First-principles data

Crystal & Space group & Theory & Remark & Energy of formation [eV/atom] & measured \\
\hline
LaNi5In7 & Imm2 & DFT (r2SCAN) & - & -0.23 & - \\
YTa2Ga4 & I4/mmm & DFT (r2SCAN) & - & -0.47 & - \\
cubic Mg$_2$Si & - & HSE06+D3 & - & -0.20 & formation enthalpy = -63.59 kJ/mol (cubic) \\
Li$_2$CdSiTe$_4$ & I$\bar{4}$2m, tetragonal & MS1 & - & -0.56 & - \\
Cs$_4$BeAs$_2$ & R$\bar{3}$m, rhombohedral & DFT (r2SCAN) & - & -0.57 & - \\
Ba2Os3Si5 & Ibam & DFT (r2SCAN) & - & -0.24 & - \\
tetragonal HoCo2Ge2 & No. 139 & DFT (r2SCAN) & - & -0.56 & - \\
K$_2$Pb(SeO$_3$)$_2$ & R$\bar{3}$m, rhombohedral & DFT (r2SCAN) & - & -1.36 & - \\
Pd$_3$PtAg$_2$ & P2$_1$/m, monoclinic & DFT (r2SCAN) & - & -0.03 & - \\
Li3SbO4 & I4/mmm & DFT (r2SCAN) & - & -2.04 & - \\
Ba2ZnCuAl6 & R-3m & hybrid DFT (HSE06) & - & -0.10 & - \\
Fe$_2$AlSb & R$\bar{3}$m, rhombohedral & r2SCAN+rVV10 & - & -0.12 & - \\
C$_9$H$_{12}$O$_3$ & P$\bar{1}$, triclinic & r2SCAN+rVV10 & - & -0.34 & - \\
monoclinic Sn2GeZnS4 & No. 6 & GAM & doubtful: it includes the strain energy of another functional's geometry & -0.31 & - \\
Pd$_3$Se & Cmcm, orthorhombic & PET-MAD-S 1.6 (machine-learned potential) & - & -0.20 & - \\
WTa$_2$Mo$_6$ & P$\bar{3}$1m, trigonal & MS1 & - & -0.08 & - \\